Formula & Symmetry & System & Theory & Remark & Result \\
\hline
face-centered cubic Pd(100) on cubic LaAlO₃(100), coincidence cell 2 & - & - & r²SCAN+rVV10 & this method failed a lab check: work of separation & ideal work of separation (W_sep) 1.68 J m-2 \\
tetragonal Ba₃B₁₂Se₂ & No. 139 & - & HSE & - & calculated Eg (direct) 0.76 eV \\
orthorhombic C₁₀H₄F₂O₂S & No. 62 & - & r²SCAN+rVV10 shifted to the HSE06 gap & - & a-axis refractive index at 589 nm 2.05; index of refraction along b at a wavelength of 589 nm 1.93; n (E ∥ c, λ = 589 nm) 1.63 \\
hexagonal LaSiO₃F & No. 190 & - & r²SCAN & - & elastic modulus c11 175 GPa; elastic modulus c12 94.1 GPa; elastic modulus c13 69.2 GPa; elastic modulus c33 205 GPa; elastic modulus c44 45.6 GPa \\
tetragonal Al₂Se₂S & No. 109 & - & r²SCAN+rVV10 & - & NN Al–S separation 2.21 Å; NN Al–Se separation 2.40 Å \\
rhombohedral SrCa₃MgIn₃ & No. 166 & R-3m ordering, 50% unlike pairs & SevenNet-0 (machine-learned potential) & - & formation energy from the elements -0.38 eV atom⁻¹ \\
tetragonal Ga₂HfO₃ & No. 139 & - & r²SCAN & - & density 8.29 g/cm³; signed distance to the hull of all other phases (positive above) 306 meV/atom; cohesive energy 5.61 eV atom⁻¹; density of states at the Fermi level 0.11 per eV per atom \\
zinc-blende MgSe & F-43m & -3% biaxial strain in the (001) plane & PET-OMat-S (machine-learned potential) & - & cell volume per atom 26.4 Å³/atom \\
tetragonal Mg₂SnSiN₄ & No. 121 & ε = -4.5% along [100], all other strain components zero & GGA-PBEsol & - & minimum optical phonon frequency ω_min at the Γ point (imaginary modes negative) 191.4 cm^-1; mean high-frequency relative permittivity 5.275; static refractive index n(0) averaged over directions 2.297 \\
brownmillerite Ca₂MnAlO₅ & - & (110) facet, terminated by half a plane of Mn, with CaO beneath & r²SCAN & - & outward relaxation of surface Mn atoms relative to the slab center -0.14 Å \\
orthorhombic DyRuSi & No. 62 & - & r²SCAN & - & formation energy from the elements -0.89 eV atom⁻¹ \\
orthorhombic AlBO₃ & No. 62 & - & r²SCAN & - & Bader partial charge averaged over Al sites 2.61 e; Bader partial charge averaged over B sites 2.44 e; Bader partial charge averaged over O sites -1.68 e \\